Calculated properties

HSE run on monoclinic Zn2MgTe3 (space group No. 9), zinc-on-tellurium antisite (Zn_Te), site 4a at 0.37 0.24 0.63 finished: (2-/-) double acceptor level above the valence band = 2.13 eV, (2-/-) double acceptor level below the conduction band = 0.46 eV
r2SCAN+rVV10 with HSE06 band edges run on tetragonal Mg4TeSe2S (space group No. 115), nickel dopant on a magnesium site (Ni_Mg), site 2g at 0 0.5 0.15 finished: (0/+) donor level above the valence band = 0.21 eV, (0/+) donor level below the conduction band = 2.65 eV, (-/0) acceptor level above the valence band = 2.06 eV, (-/0) acceptor level below the conduction band = 0.81 eV